DFT results

formula, space group, method, result
Zn₄Y₃Sr, P4/mmm, r2SCAN meta-GGA, average QTAIM atomic volume of Sr 19.4 Å^3; average QTAIM atomic volume of Y 18.4 Å^3; average QTAIM atomic volume of Zn 29.3 Å^3
V2O3F, Amm2, r2SCAN+U, average QTAIM atomic volume of V 7.5 Å^3; average QTAIM atomic volume of O 12.4 Å^3; average QTAIM atomic volume of F 11.8 Å^3